Crystal	Symmetry	Functional	Result
Pr₇O₈Te₂	I4mm	r²SCAN+rVV10	unit-cell volume 741.9 Å³; number of formula units Z 2
K2VF5·H2O	C2/c	r²SCAN+U	unit-cell volume 596.6 Å³; number of formula units Z 4
EuPt₃In₂	P6/mmm	PBE	unit-cell volume 126.8 Å³; number of formula units Z 1
BiCuO₃	R3c	r²SCAN+U	unit-cell volume (hexagonal axes) 353.1 Å³; number of atoms in the cell 30; volume per atom 11.77 Å³